According to r²SCAN, Hf6Sn2Si [P-62m] has a unscreened plasma energy of free electrons of 2.91 eV, a least unscreened plasma energy over polarisations of 1.84 eV, a lowest plasmon of 17.25 eV, a sunlight absorbed by an opaque piece of 46 %, a daylight through a 10 nm film of 22 % and a width of hyperbolic range of 0.00 eV.

At the r²SCAN level, trigonal Ga2Au2ScLa [P-3m1] shows a unscreened plasma energy of free electrons of 3.76 eV, a least unscreened plasma energy over polarisations of 3.18 eV, a lowest plasmon of 12.79 eV, a sunlight absorbed by an opaque piece of 47 %, a daylight through a 10 nm film of 28 % and a width of hyperbolic range of 0.00 eV.